First-principles data

Crystal & Space group & Theory & Remark & Result \\
\hline
KBaSrYTi4O12 & P2/c & r2SCAN & - & electron self-trapping energy 0.84 eV; separation between the self-trapped electron level and the bottom of the conduction band 1.99 eV; energy level below the CBM of an electron self-trapped on Ti 1.99 eV \\
MoO3 (molybdenum(VI) oxide) & P6_3cm & r2SCAN & no self-trapped carrier was found & electron self-trapping energy 0.00 eV \\
V2O5 (vanadium(V) oxide) & P4/n & r2SCAN+rVV10 & - & electron self-trapping energy 0.07 eV; separation between the self-trapped electron level and the bottom of the conduction band 0.71 eV \\
alpha-MoO3·H2O & - & r2SCAN+rVV10 & - & electron self-trapping energy 0.60 eV; separation between the self-trapped electron level and the bottom of the conduction band 1.49 eV; energy level below the CBM of an electron self-trapped on Mo 1.49 eV \\
YZnF5 (yttrium zinc fluoride) & C2/c & r2SCAN & - & electron self-trapping energy 0.95 eV; separation between the self-trapped electron level and the bottom of the conduction band 4.63 eV \\